DFT results

TiMo2B2 [P4/mbm, No. 127] / r2SCAN with the coupling to phonons / Sommerfeld coefficient γ (r2SCAN, SOC-corrected where applicable): 2.96 mJ/(mol K²)
Sc4HfN4 [I4/m, No. 87] / Eliashberg theory (on r2SCAN's linear response, with PBEsol's spin-orbit correction) / Sommerfeld coefficient γ (r2SCAN, SOC-corrected where applicable): 6.41 mJ/(mol K²) / anisotropic Eliashberg Tc with the r2SCAN functional (incl. SOC correction, if any): 0.0 K / electron-phonon coupling constant λ: 0.27 / isotropic Eliashberg Tc (r2SCAN, SOC-corrected where applicable): 0.0 K / λ⟨ω²⟩ (r2SCAN, with any SOC correction): 590 meV² / logarithmically averaged phonon energy ħω_log: 38.6 meV
NiPtGe2 [P2_1/m, No. 11] / Eliashberg theory (on r2SCAN's linear response, with PBEsol's spin-orbit correction) / Sommerfeld coefficient γ (r2SCAN, SOC-corrected where applicable): 4.68 mJ/(mol K²) / anisotropic Eliashberg Tc with the r2SCAN functional (incl. SOC correction, if any): 0.1 K / electron-phonon coupling constant λ: 0.37 / isotropic Eliashberg Tc: 0.1 K / clean-limit London penetration depth (r2SCAN, with any spin-orbit correction): 51 nm / clean-limit coherence length: 4991 nm
KSrNb2O6 [P4/mmm], spin-orbit: if heavy / r2SCAN with the coupling to phonons / Sommerfeld coefficient γ (r2SCAN, SOC-corrected where applicable): 5.70 mJ/(mol K²)
CaY3C6 [R3c], spin-orbit: if heavy / r2SCAN with the coupling to phonons / Sommerfeld coefficient γ (r2SCAN, SOC-corrected where applicable): 28.03 mJ/(mol K²)
Tc5Si3 [P4/mmm, No. 123] / r2SCAN with the coupling to phonons / Sommerfeld coefficient γ (r2SCAN, SOC-corrected where applicable): 11.94 mJ/(mol K²)